At the r2SCAN level, CoGaZr2 (space group P2_1/m) shows a volume of the conventional unit cell of 143.5 Å³, a number of atoms in the cell of 8 and a volume per atom of 17.93 Å³.

According to HSE06, half-Heusler IrSbTi has a volume of the conventional unit cell of 227.6 Å³, a number of formula units Z of 4 and a volume per atom of 18.97 Å³.

At the r2SCAN level, MgO4Ru (space group P2_1/c) shows a volume of the conventional unit cell of 128.3 Å³, a number of atoms in the cell of 12 and a volume per atom of 10.69 Å³.

At the PBE level, Cs3FeF6 (space group Fm-3m) shows a volume of the conventional unit cell of 893.4 Å³ and a number of formula units Z of 4.

At the r2SCAN+D3(BJ) level, AsSc5Te4 (space group Immm) shows a volume of the conventional unit cell (Z = 2) of 480.0 Å³.

At the r2SCAN+U+rVV10 level, TiBr3 (space group P-1) shows a volume of the conventional unit cell (8 atoms) of 229.2 Å³.

At the r2SCAN level, As3Ca2Pd4Sb (space group P-4m2) shows a volume of the conventional unit cell (10 atoms) of 199.1 Å³.

According to r2SCAN+rVV10, Ba12Ir4K (space group Im-3) has a volume of the conventional unit cell (34 atoms) of 1606 Å³ and a volume per atom of 47.24 Å³.

According to r2SCAN, As4BaCr2Cu2Sr (space group C222) has a volume of the conventional unit cell (20 atoms) of 426.8 Å³.

According to LDA, PdTe2Se3 (space group Pm) has a volume of the conventional unit cell of 141.3 Å³, a number of atoms in the cell of 6 and a volume per atom of 23.55 Å³.

According to rev-vdW-DF2, Sn6S5Se (space group Amm2) has a volume of the conventional unit cell (24 atoms) of 590.2 Å³.

According to r2SCAN, Cu6GeZn5 (space group P2/m) has a volume of the conventional unit cell (12 atoms) of 151.8 Å³.